We ran r2SCAN and r2SCAN+rVV10 on TeF₄ (P2₁2₁2₁) and found that its static permittivity is 10.8.